Simulation summary

According to DFT (r2SCAN), α-terbium sesquisulfide (Tb2S3) has a Cv (T = 50 K) of 31.5 J/(mol K), a Cv (T = 100 K) of 71.5 J/(mol K), a Cv (T = 200 K) of 105.5 J/(mol K), a Cv (T = 298 K) of 115.5 J/(mol K), a Cv (T = 600 K) of 122.0 J/(mol K) and a Cv (T = 1000 K) of 124.0 J/(mol K).